Compound; Space group; Functional; Result
AsC2SeSn4; P-6m2, hexagonal; DFT (PBEsol); unit cell volume (Z = 1) 147.7 Å³
Hf4Ni4Si7; I4/mmm, tetragonal; DFT (PBE); "unit cell volume 847.2 Å³; number of atoms in the cell 60"